Ca2TaMoO6 (P21/c) by HSE06, on the structure from r²SCAN+U, of the electrons alone, at long wavelengths => RI 2.183, refractive index anisotropy (Δn) 0.026